| Crystal | Symmetry | Functional | Result |
|---|---|---|---|
| monoclinic TlCr₃V₂S₈ | Cm | r2SCAN meta-GGA | magnetic moment 0.00 μB per formula unit |
| trigonal Li₇AlSi | P3m1 | DFT (PBE) | total magnetic moment per formula unit 0.00 Bohr magnetons |
| hexagonal Zr₅ZnPb₃ | P6₃/mcm | r2SCAN meta-GGA | net moment per formula unit 0.00 μB |
| hexagonal ZrTi₆Ta | P6̄m2 | r2SCAN meta-GGA | net magnetic moment 0.00 μB per formula unit |